According to DFT-PBEsol, Li4TiCO6 [C2] has a unit cell volume of 237.2 Å³, a number of formula units Z of 2 and a volume per atom of 9.883 Å³.

According to DFT-r2SCAN, NbWPtAl<sub>5</sub> [Pmm2] has a volume of the unit cell (8 atoms) of 122.1 Å³.

At the DFT (LDA) level, Li2Pb2Se3 [C2/m] shows a unit cell volume of 327.5 Å³ and a number of formula units Z of 2.

According to SevenNet-l3i5 (machine-learned potential), Cu2Sb-type MnAlGe [P4/nmm] has a volume of the conventional unit cell of 89.61 Å³ and a number of formula units Z of 2.

At the r2SCAN+D3(BJ) level, HP1-SiS2 [P21/c] shows a cell volume V of 272.6 Å³, a number of atoms in the cell of 12 and a volume per atom of 22.72 Å³.

According to r2SCAN+rVV10, Ir<sub>7</sub>Al [Fm-3m] has a unit-cell volume of 451.5 Å³ and a number of formula units Z of 4.

At the DFT-PBEsol level, YPt2Li [I4/mmm] shows a unit cell volume (8 atoms) of 136.3 Å³.

According to MS0, Ag<sub>3</sub>In<sub>2</sub> [P-3m1] has a volume of the unit cell of 103.3 Å³ and a number of atoms in the cell of 5.